{"compound": "La2Pd2Cd", "space_group": "P4/mbm", "method": "OFR2", "remark": "doubtful", "DOS within ~0.2 eV of EF [states/eV per atom]": 0.769}
{"compound": "L12 GaFe3", "system": "at 300 K", "method": "r2SCAN meta-GGA", "ω at 50% κph accumulation [cm⁻¹]": 152, "ω at 90% κph accumulation [cm⁻¹]": 231}
{"compound": "InScCO", "space_group": "No. 166", "method": "DFT (PBEsol)", "Voigt–Reuss–Hill shear modulus [GPa]": 71.55, "Young's modulus E in the Hill approximation [GPa]": 184.9, "elastic constant C11 [GPa]": 280.3, "elastic constant C12 [GPa]": 81.38, "elastic constant C13 [GPa]": 91.65, "elastic constant C33 [GPa]": 247.2}
{"compound": "In3CuMg4", "space_group": "No. 123", "method": "r2SCAN meta-GGA", "remark": "metallic, and in good metals electrons carry most of the heat", "K/G": 3.00, "P-wave velocity VP [km s⁻¹]": 3.86, "transverse sound velocity [km s⁻¹]": 1.85, "mean sound velocity vm [km s⁻¹]": 2.08, "Debye temperature [K]": 226, "minimum lattice thermal conductivity κ_min [W/m-K]": 0.56}
{"compound": "CrSi2-type tantalum digermanide", "method": "HSE12s", "remark": "without LO-TO splitting", "highest Γ-point phonon frequency [cm⁻¹]": 258}
{"compound": "ZnHgMgSe3", "space_group": "No. 44", "method": "HSE06 hybrid DFT", "computed minimum direct energy gap [eV]": 1.598}
{"compound": "C5H6N2OS", "space_group": "P21/c", "method": "r2SCAN+rVV10", "elastic stiffness constant C46 [GPa]": 2.9}
{"compound": "YScNpO6", "space_group": "P-31c", "method": "r2SCAN+U", "Np–O nearest-neighbor distance [Å]": 2.06, "Sc–O nearest-neighbor distance [Å]": 2.11, "Y–O nearest-neighbor distance [Å]": 2.31}
{"compound": "glassy 67.5SiO2-20.5B2O3-11.9Al2O3 (mol%)", "method": "r2SCAN+rVV10", "remark": "a learned potential made the glass; this method failed its lab check; its conductivities tend to be low", "600 K thermal conductivity by the Allen-Feldman (AF) method [W/m-K]": 0.933}
{"compound": "ZnCu2Ni2", "space_group": "No. 166", "method": "PET-OMat-S (machine-learned potential)", "bulk modulus B [GPa]": 151}
{"compound": "barium chromate(VI)", "space_group": "No. 14", "method": "r2SCAN meta-GGA", "elastic stiffness constant C11 [GPa]": 126, "elastic stiffness constant C12 [GPa]": 27.8, "elastic stiffness constant C13 [GPa]": 28.6, "elastic stiffness constant C22 [GPa]": 102, "elastic stiffness constant C23 [GPa]": 31.1, "elastic stiffness constant C33 [GPa]": 89.1}
{"compound": "Cr2LaSi2C", "space_group": "No. 123", "system": "-0.5% uniaxial strain along [001]", "method": "SevenNet-0 (machine-learned potential)", "remark": "without LO-TO splitting", "highest Γ-point phonon frequency [cm⁻¹]": 384}
{"compound": "cubic Tl2PtCl6(100)/monoclinic ZnWO4(010) heterostructure", "method": "r2SCAN+rVV10 with HSE06 band edges", "barrier height for holes going from Tl2PtCl6 to ZnWO4 [eV]": 0.911, "barrier height for electrons going from ZnWO4 to Tl2PtCl6 [eV]": -0.876}
{"compound": "Rh2FeGe", "space_group": "No. 139", "system": "spins 120° spiral", "method": "DFT-LDA", "net spin moment [Bohr magnetons per atom]": 0.00, "observed": "Rh2FeGe (L21 type, tetragonally distorted, I4/mmm): saturation moment per atom = 0.547 μB (77 K, in 3 kOe field, may be unsaturated)"}
{"compound": "alpha-trilithium antimonide", "method": "r2SCAN meta-GGA", "electron DOS effective mass [m0]": 0.48, "electron effective density of states (Nc) at room temperature [per cm³]": 8.3e+18, "CB1–CB2 separation [eV]": 3.56, "mh* [m0]": 0.76, "hole density-of-states effective mass [m0]": 1.5, "NV (300 K) [per cm³]": 4.4e+19}
{"compound": "Ti2SiAs3", "space_group": "No. 115", "method": "r2SCAN meta-GGA", "cell volume per atom [Å3/atom]": 16.1}
{"compound": "In2LuAlSe6", "space_group": "R3", "method": "DFT (PBEsol)", "remark": "doubtful", "average high-frequency dielectric constant": 10.92, "long-wavelength refractive index n∞ averaged over polarisation directions": 3.304}
{"compound": "Ni2Mn3", "space_group": "No. 123", "method": "DFT (PBEsol)", "remark": "doubtful", "elastic constant C44 [GPa]": 126.9, "Hill-averaged Poisson ratio": 0.341, "polycrystalline longitudinal sound velocity [km s⁻¹]": 5.602, "shear sound speed (polycrystalline) [km s⁻¹]": 2.749, "θD from the mean sound velocity [K]": 406.2}
{"compound": "ThLiNSe", "space_group": "No. 166", "method": "HSE06 hybrid DFT", "minimum optical phonon frequency ω_min at the Γ point (imaginary modes negative) [cm⁻¹]": 84.36}
{"compound": "Tl2BiFeO6", "space_group": "C2/c", "method": "r2SCAN+U shifted to the HSE06 gap", "long-wavelength limit of the optical refractive index n∞": 2.45, "electronic part of the relative permittivity (εel)": 6.00, "index of refraction n for 589 nm light": 2.80, "long-wavelength refractive-index anisotropy": 0.139, "birefringence at a wavelength of 589 nm": 0.252, "lowest photon energy with direct absorption coefficient α_dir ≥ 1 μm⁻¹ [eV]": 2.39}
{"compound": "PtGeS", "space_group": "No. 29", "method": "r2SCAN meta-GGA", "magnitude of the S quadrupole coupling constant [MHz]": 1.24, "maximum sulfur nuclear quadrupole resonance (NQR) frequency [MHz]": 0.672}
{"compound": "Ga5AlAs4Bi2", "space_group": "P3m1", "method": "PET-OMAD-S (machine-learned potential)", "minimum optical phonon frequency ω_min at the Γ point (imaginary modes negative) [cm⁻¹]": 19.23}
{"compound": "MnCaAs", "space_group": "No. 129", "method": "r2SCAN meta-GGA", "remark": "the magnetic order is undecided", "net spin moment [Bohr magnetons per atom]": 1.33}
{"compound": "Ta5V", "space_group": "Cmmm", "system": "+1.5% biaxial strain in the (010) plane", "method": "HISS", "DOS within ~0.2 eV of EF [states/eV per atom]": 0.943, "E_strained − E_unstrained [meV/atom]": 7.532, "avg. in-plane stress (+ = tension) [GPa]": 3.540}